compound & symmetry & theory & result \\
\hline
Hf3NiAl2C & Fd-3m & r2SCAN & shear modulus of elasticity 119 GPa; Young's modulus of elasticity 288 GPa; negative ratio of transverse to axial strain 0.21; ρ_calc 10.2 g/cm3; bulk modulus B 166 GPa; Ranganathan–Ostoja-Starzewski anisotropy index 0.01 \\
LaCu2Sb2 & P4/nmm & r2SCAN+rVV10 & shear modulus of elasticity 27 GPa; Young's modulus of elasticity 73 GPa \\
La8Si5Bi & I-4 & r2SCAN & net magnetic moment μ 0.00 μB/atom \\
Tl2ReBr2Cl4 & I4/mmm & r2SCAN+rVV10 & mean Tl Bader volume 29.9 Å3; mean Re Bader volume 13.6 Å3; mean Br Bader volume 30.9 Å3; mean Cl Bader volume 27.1 Å3 \\